Computed values

When trigonal Mg3BiSb [P3m1] (temperature: 600) is calculated with self-consistent phonons (a learned potential corrected by r2SCAN, on DFT's structure as the potential relaxed it when warm), the vibrational free energy at 600 K from SCPH with an r2SCAN-corrected potential is -189.4 meV per atom, the vibrational entropy at 600 K by SCPH in a potential corrected to r2SCAN is 279.0 J/(mol K) and the dynamical stabilization temperature (SCPH, r2SCAN-corrected potential) is 0.0 K.